| formula | symmetry | functional | result |
|---|---|---|---|
| CeCr₂VO₆ | R3, rhombohedral | r2SCAN+U | valence-band separation E_v1 − E_v2 within the VBM spin channel 1.16 eV; depth of the opposite-spin valence-band top below the VBM 1.86 eV |
| SrNb(PO4)2 | C2/m | DFT-r2SCAN | valence-band separation E_v1 − E_v2 within the VBM spin channel 2.86 eV |
| Rb₂MnHCl₆ | I4/mmm, tetragonal | r2SCAN+U+rVV10 | valence-band separation E_v1 − E_v2 within the VBM spin channel 0.26 eV |
| Tl₃CePu₂S₆ | C2/m, monoclinic | r2SCAN+rVV10 | valence-band separation E_v1 − E_v2 within the VBM spin channel 0.48 eV; depth of the opposite-spin valence-band top below the VBM 1.22 eV |
| Cu₃NiO(PO₄)₂ | P2₁/c, monoclinic | r2SCAN+U | valence-band separation E_v1 − E_v2 within the VBM spin channel 0.09 eV |
| CoSn₃(PO₄)₄ | Pm, monoclinic | r2SCAN+U | valence-band separation E_v1 − E_v2 within the VBM spin channel 0.39 eV |
| Hg2OsCl8 | C2/m | r2SCAN+rVV10 | valence-band separation E_v1 − E_v2 within the VBM spin channel 0.06 eV |
| RbTlBiBr₆ | P312, trigonal | r2SCAN+rVV10 | valence-band separation E_v1 − E_v2 within the VBM spin channel 0.99 eV |
| ZnMn(CO₃)₂ | R-3, rhombohedral | r2SCAN+U | valence-band separation E_v1 − E_v2 within the VBM spin channel 0.04 eV |
| AgAuF5 | P-1 | DFT-r2SCAN | valence-band separation E_v1 − E_v2 within the VBM spin channel 0.01 eV |
| Ni2Ge3O8 | C2/m | r2SCAN+U | valence-band separation E_v1 − E_v2 within the VBM spin channel 0.32 eV |
| K₂Cu₂NpTe₄ | C2/m, monoclinic | r2SCAN+rVV10 | valence-band separation E_v1 − E_v2 within the VBM spin channel 0.33 eV |
| InCrBr₃ | P2₁/c, monoclinic | r2SCAN+U+rVV10 | valence-band separation E_v1 − E_v2 within the VBM spin channel 0.00 eV |
| AgZrF₆ | P-1, triclinic | DFT-r2SCAN | valence-band separation E_v1 − E_v2 within the VBM spin channel 0.32 eV |
| LiFePO4 | Pnma | r2SCAN+U | valence-band separation E_v1 − E_v2 within the VBM spin channel 0.00 eV |
| AgCrTe₂ | R3m, rhombohedral | r2SCAN+rVV10 | valence-band separation E_v1 − E_v2 within the VBM spin channel 0.00 eV |
| Fr₂NaMoI₆ | Fm-3m, cubic | r2SCAN+U+rVV10 | valence-band separation E_v1 − E_v2 within the VBM spin channel 0.00 eV |
| SrFeAlO₄ | I-4, tetragonal | r2SCAN+U | valence-band separation E_v1 − E_v2 within the VBM spin channel 0.34 eV |
| CsBaRhO₃ | C2/m, monoclinic | DFT-r2SCAN | valence-band separation E_v1 − E_v2 within the VBM spin channel 0.08 eV |
| MnSn₂SbSe₅ | Cmc2₁, orthorhombic | r2SCAN+rVV10 | valence-band separation E_v1 − E_v2 within the VBM spin channel 0.00 eV |
| Zn₃MnS₄ | P-43m, cubic | DFT-r2SCAN | valence-band separation E_v1 − E_v2 within the VBM spin channel 0.00 eV |
| RbCuCoCl₄ | P2₁/m, monoclinic | r2SCAN+U+rVV10 | valence-band separation E_v1 − E_v2 within the VBM spin channel 0.04 eV |
| MnScAlS₄ | Imma, orthorhombic | DFT-r2SCAN | valence-band separation E_v1 − E_v2 within the VBM spin channel 0.00 eV |
| UCl3·7H2O | P-1 | r2SCAN+rVV10 | valence-band separation E_v1 − E_v2 within the VBM spin channel 0.00 eV |
| TlFe₂Cl₈ | C2/m, monoclinic | r2SCAN+U+rVV10 | valence-band separation E_v1 − E_v2 within the VBM spin channel 0.90 eV |
| A-site-ordered perovskite YMn₃Al₄O₁₂ | - | r2SCAN+U | valence-band separation E_v1 − E_v2 within the VBM spin channel 0.00 eV |
| CsLuFeS₃ | Cmcm, orthorhombic | r2SCAN+rVV10 | valence-band separation E_v1 − E_v2 within the VBM spin channel 0.52 eV |
| Sr₅FeTi₄O₁₅ | C2/m, monoclinic | r2SCAN+U | valence-band separation E_v1 − E_v2 within the VBM spin channel 0.01 eV |
| MnSe | Amm2 | DFT-r2SCAN | valence-band separation E_v1 − E_v2 within the VBM spin channel 0.33 eV |
| Na₂Ru₃O₈ | C2/m, monoclinic | DFT-r2SCAN | valence-band separation E_v1 − E_v2 within the VBM spin channel 0.17 eV |
| Ba₃SrFe₂O₉ | P-3m1, trigonal | r2SCAN+U | valence-band separation E_v1 − E_v2 within the VBM spin channel 0.00 eV |
| Tl₃Ce₂NdS₆ | C2/m, monoclinic | r2SCAN+rVV10 | valence-band separation E_v1 − E_v2 within the VBM spin channel 0.00 eV; depth of the opposite-spin valence-band top below the VBM 1.03 eV |